First-principles data

[r²SCAN+rVV10] amorphous In51Ga32Al17 oxide (remark: a learned potential made the glass): phonon entropy at 300 K = 2.41 k_B per atom, ZPE = 68.8 meV atom⁻¹
[r2SCAN meta-GGA] non-crystalline Ni0.5Ta0.12B0.38 (remark: a learned potential made the glass): phonon entropy at 300 K = 2.73 k_B per atom, ZPE = 58.8 meV atom⁻¹
[r²SCAN+rVV10] HfZrOx glass (Hf:Zr = 95:5) (remark: a learned potential made the glass): phonon entropy at 300 K = 2.44 k_B per atom, ZPE = 67.6 meV atom⁻¹
[r²SCAN+rVV10] Hf0.7Si0.3O2 glass (remark: a learned potential made the glass): phonon entropy at 300 K = 2.23 k_B per atom, ZPE = 78.6 meV atom⁻¹
[r²SCAN+rVV10] Al0.32La0.31Si0.25Zr0.12O1.685 glass (remark: a learned potential made the glass): phonon entropy at 300 K = 2.19 k_B per atom, ZPE = 79.7 meV atom⁻¹
[r²SCAN+rVV10] hafnium scandium aluminum oxynitride glass (Sc/(Hf+Sc+Al) = 0.25, Al/(Hf+Sc+Al) = 0.2, N/(N+O) = 0.5) (remark: a learned potential made the glass): phonon entropy at 300 K = 2.26 k_B per atom, ZPE = 72.5 meV atom⁻¹
[r2SCAN meta-GGA] W0.56Zr0.05N0.39 glass (remark: a learned potential made the glass): phonon entropy at 300 K = 3.09 k_B per atom, ZPE = 55.2 meV atom⁻¹
[r²SCAN+rVV10] Sn0.48In0.3Ga0.22O1.74 glass (remark: a learned potential made the glass): phonon entropy at 300 K = 2.47 k_B per atom, ZPE = 66.8 meV atom⁻¹
[r²SCAN+rVV10] silicon zirconium oxynitride glass (Zr/(Si+Zr) = 0.25, N/(N+O) = 0.4) (remark: a learned potential made the glass): phonon entropy at 300 K = 1.66 k_B per atom, ZPE = 98.1 meV atom⁻¹
[r²SCAN+rVV10] Ge0.4Te0.36Se0.24 glass (remark: a learned potential made the glass): phonon entropy at 300 K = 5.27 k_B per atom, ZPE = 23.2 meV atom⁻¹
[r²SCAN+rVV10] Bi0.46W0.4Te0.14O2.17 glass (remark: a learned potential made the glass): phonon entropy at 300 K = 3.07 k_B per atom, ZPE = 63.4 meV atom⁻¹
[r²SCAN+rVV10] In0.53Ga0.28Sn0.12Hf0.07O1.595 glass (remark: a learned potential made the glass): phonon entropy at 300 K = 2.54 k_B per atom, ZPE = 64.6 meV atom⁻¹
[r²SCAN+rVV10] C-H glass (11 at.% H, balance C, ρ = 3.221 g/cm³) (remark: a learned potential made the glass; the glass is under strong stress): phonon entropy at 300 K = 0.354 k_B per atom, ZPE = 196 meV atom⁻¹
[r²SCAN+rVV10] Ge0.47S0.53 glass (remark: a learned potential made the glass): phonon entropy at 300 K = 3.96 k_B per atom, ZPE = 36.7 meV atom⁻¹
[r2SCAN meta-GGA] non-crystalline Fe0.66Zr0.18B0.16 (remark: a learned potential made the glass): phonon entropy at 300 K = 3.34 k_B per atom, ZPE = 43.2 meV atom⁻¹
[r²SCAN+rVV10] Ge0.32Te0.6Se0.08 glass (remark: a learned potential made the glass): phonon entropy at 300 K = 5.57 k_B per atom, ZPE = 21.1 meV atom⁻¹